Computed values

Formula; Space group; Method; Result
PdCoSi4; R-3m; PET-OMat-S (machine-learned potential); "unit cell volume (hexagonal axes) 259.4 Å³; number of formula units Z 3"
triclinic AgInGeTe3S; #1; PBEsol; "unit cell volume 212.9 Å³; number of atoms in the cell 7"
LiCr2IO6; R3; MACE-MPA-0 (machine-learned potential); unit cell volume (hexagonal axes, Z = 3) 342.0 Å³
HfAl; P-6m2; PET-OMat-S (machine-learned potential); unit cell volume (2 atoms) 39.26 Å³
trigonal AlGa5N5As; #156; rev-vdW-DF2; unit cell volume (Z = 1) 157.1 Å³
Li2Mn(CO3)2(O2); P-1; r2SCAN+U; "unit cell volume 130.1 Å³; number of atoms in the cell 13"
AgRu; Pmma; MACE-MPA-0 (machine-learned potential); unit cell volume (Z = 2) 63.16 Å³
Ag8Hg3Ge4MoO16; C2; r2SCAN; "unit cell volume 960.6 Å³; number of formula units Z 2; volume per atom 15.01 Å³"
tetragonal Ba2CuO2Se; #123; r2SCAN; "unit cell volume 120.7 Å³; number of atoms in the cell 6; volume per atom 20.12 Å³"
bcc SF6; -; PBEsol+D3(BJ); "unit cell volume 168.9 Å³; number of atoms in the cell 14; volume per atom 12.07 Å³"
rhombohedral Y2TeS; #166; PBEsol; "unit cell volume (hexagonal axes) 288.8 Å³; number of atoms in the cell 12; volume per atom 24.06 Å³"
trigonal Ti3Mo2Ge3C8; #156; PET-OMAD-S (machine-learned potential); "unit cell volume (Z = 1) 200.5 Å³; volume per atom 12.53 Å³"
VW; Fd-3m; MACE-MPA-0 (machine-learned potential); "unit cell volume 239.5 Å³; number of formula units Z 8; volume per atom 14.97 Å³"
triclinic (PHClF)(PCl2F); #1; r2SCAN+D4; unit cell volume (8 atoms) 179.8 Å³
SnPb7S2Se4Te2; I4/mmm; PBEsol; "unit cell volume 925.3 Å³; number of atoms in the cell 32"
monoclinic Mg2ZrGeN4; #8; optB88-vdW; unit cell volume (Z = 2) 251.8 Å³